Computed values

NbMo₅ (Cmmm)
functional: r²SCAN
modulus of rigidity: 114 GPa
E: 298 GPa

C₁₀H₁₁AuIN₃ (P-1)
functional: r2SCAN+rVV10
volume: 11.0 Å³ per atom

Ag₃Sn₄Se₈ (C2/m)
functional: r2SCAN+rVV10
volume: 23.9 Å³ per atom

NbRu₂RhAl₂ (P4mm)
functional: optB88-vdW
volume: 14.4 Å³ per atom

Sr₈AgSn₂ (C2/m)
functional: r²SCAN
nearest-neighbour Sr–Ag distance: 3.36 Å
nearest-neighbour Sr–Sn distance: 3.37 Å

CsB3S5 (P1)
functional: r²SCAN
volume: 23.8 Å³ per atom

Ag₆In₃Al (P2₁/m)
functional: r²SCAN
theoretical bandgap energy: 0.00 eV

Sr₂Ga₃Al₄Sn (P-4m2)
functional: r²SCAN
E_form: -0.35 eV atom⁻¹

Al(001)/GaAs(001) interface with As termination and N on the As site, 2D concentration of 1.56×10¹⁴ atoms per cm²
functional: r²SCAN
remark: an idealized interface; this method failed its lab check on Si and Ge
substitutional impurity energy on the arsenic site in the bulk region of GaAs, referenced to the principal interface site: 0.76 eV
dopant energy when replacing arsenic in the seventh atomic layer on the GaAs side, referenced to the principal interface site: 0.75 eV
E_rel (replacing As, GaAs atomic layer 3, ref. main interface site): 0.68 eV
energy on the As site in the first atomic layer of GaAs relative to the main interface site: 0.00 eV

LiSr₂Si₃ (Fddd)
functional: r²SCAN
average net Bader charge per Li atom: 0.83 e
average net Bader charge per Sr atom: 1.36 e
average net Bader charge per Si atom: -1.18 e

CsKCdO2 (C2/m)
functional: MACE-MPA-0 (machine-learned potential)
E_form: -1.16 eV atom⁻¹

Pm-3n V₃Si(100)/R-3m MgCN₂(01-12) interface
functional: r2SCAN+rVV10
remark: this method failed a lab check: work of separation
interface separation energy: 1.01 J m⁻²

Er3Cu4Ge4 (Immm)
functional: r²SCAN
remark: metallic, and in good metals electrons carry most of the heat
K/μ: 1.45
longitudinal acoustic velocity: 4.80 km/s
transverse elastic wave velocity v_t: 2.88 km/s
Debye-averaged speed of sound: 3.18 km/s
Debye temperature θ_D: 368 K
minimum phonon thermal conductivity: 0.89 W/m-K

CaIr2B2 (Fddd)
functional: HSE06 + SOC
300 K thermoelectric power (TEP) without doping: 6 μV/K
600 K thermoelectric power (TEP) without doping: 13 μV/K
900 K thermoelectric power (TEP) without doping: 21 μV/K

amorphous Si77Y23 oxynitride with 47% N
functional: r2SCAN+rVV10
remark: a learned potential made the glass
harmonic vibrational heat capacity per unit mass at 100 K: 0.196 J g⁻¹ K⁻¹
harmonic vibrational heat capacity per unit mass at 150 K: 0.322 J g⁻¹ K⁻¹
harmonic vibrational heat capacity per unit mass at 200 K: 0.430 J g⁻¹ K⁻¹
harmonic vibrational heat capacity per unit mass at 250 K: 0.520 J g⁻¹ K⁻¹
harmonic vibrational heat capacity per unit mass at room temperature: 0.595 J g⁻¹ K⁻¹
harmonic vibrational heat capacity per unit mass at 400 K: 0.705 J g⁻¹ K⁻¹

Y₃IrCu₂Al₃ (P-62m)
functional: r²SCAN
450 nm reflectance: 42 %
550 nm reflectance: 50 %
633 nm reflectance: 44 %
650 nm reflectance: 43 %

π-ErBO₃
functional: r²SCAN
effective mass of holes along c*: 1.4 m_e
hole mass along the b-axis: 7.8 m_e
hole effective mass along the a axis: 16 m_e

GaRuO₃ (P2₁/c)
functional: r²SCAN
E_form: -1.49 eV atom⁻¹

PdSO₄ (C2/c)
functional: r2SCAN + SOC
remark: The undoped crystal's own electrons and holes change the coefficient by 10 μV/K or more up to 10¹⁸ per cm³ at 900 K, and the second set's often at heavier doping and lower temperature too. Those values hang on the gap, and on giving electrons and holes the same relaxation time. r2SCAN usually makes a gap too narrow. HSE06 gives these bands a gap of 3.15 eV; The holes are so heavy that they may hop rather than move in bands, which the calculation assumes
intrinsic conductivity normalised by the scattering time τ along the axis of highest σ at 900 K: 0.0021 ×10¹⁸ per Ω m s
second-largest principal value of intrinsic σ/τ at 900 K: 0.0014 ×10¹⁸ per Ω m s
σ/τ (no doping, third principal direction, T = 900 K): 0.00068 ×10¹⁸ per Ω m s

Cs₂TlCu₂Cl₆ (C2/m)
functional: r2SCAN+rVV10
DOS at E_F with SOC: 0.60 per eV per atom

Ba2Zr7O16 (R-3), interstitial Zr, in the growth that favours it most
functional: r2SCAN with HSE06 band edges
remark: further charges may be stable
formation energy in the +4 charge state with the Fermi level at the valence band maximum: -12.22 eV
formation energy in the +3 charge state with the Fermi level at the valence band maximum: -8.52 eV
formation energy in the +2 charge state with the Fermi level at the valence band maximum: -4.21 eV
formation energy in the 0 charge state with the Fermi level at the valence band maximum: 4.87 eV

In₄P₆N₁₂S (Cm)
functional: HSE06 + SOC
900 K thermoelectric power (TEP) without doping: -89 μV/K

Sr₅Fe₄WO₁₅ (C2/m)
functional: r2SCAN+U
electron effective mass: 0.73 m_e

Zr₃Si (001) surface (P4₂/n)
functional: r²SCAN
surface energy σ: 1.84 J m⁻²